Cs2TlBiF6 (space group Fm-3m, cubic) | DFT-r2SCAN | D_calc: 5.62 g/cm3 | atomization energy per atom: 3.70 eV atom⁻¹
RbV2Se4 (space group Pnnm, orthorhombic) | r2SCAN+rVV10 | D_calc: 4.77 g/cm3 | E_hull (compound itself excluded from the hull): 69 meV per atom | atomization energy per atom: 4.10 eV atom⁻¹
Sc2Pt2SnTe (space group I-42d) | DFT-PBE | D_calc: 9.11 g/cm3 | E_hull (compound itself excluded from the hull): -25 meV per atom | atomization energy per atom: 5.25 eV atom⁻¹
SrHf2S4 (space group P2/m, monoclinic) | DFT-r2SCAN | D_calc: 5.91 g/cm3 | E_hull (compound itself excluded from the hull): 56 meV per atom | atomization energy per atom: 5.69 eV atom⁻¹ | DOS at EF: 0.34 per eV per atom
GdCo2Ni3 (space group P6/mmm, hexagonal) | DFT-r2SCAN | D_calc: 9.24 g/cm3 | E_hull (compound itself excluded from the hull): 106 meV per atom | atomization energy per atom: 4.68 eV atom⁻¹ | DOS at EF: 1.38 per eV per atom
K2Nb2Si3O12 (space group P213, cubic) | DFT-r2SCAN | D_calc: 3.42 g/cm3 | E_hull (compound itself excluded from the hull): 15 meV per atom | atomization energy per atom: 6.20 eV atom⁻¹
CdZn2O3 (space group I4/mmm) | DFT-PBEsol | D_calc: 7.318 g/cm3 | average nearest-neighbour interatomic distance: 2.104 angstrom | unit cell dimension a: 3.169 angstrom | lattice parameter c: 13.16 angstrom | average distance from the Cd site to its 6 nearest neighbors: 2.261 angstrom
GdMoO4Cl (space group C2/m, monoclinic) | DFT-PBE | D_calc: 4.58 g/cm3 | E_hull (compound itself excluded from the hull): -14 meV per atom | atomization energy per atom: 5.94 eV atom⁻¹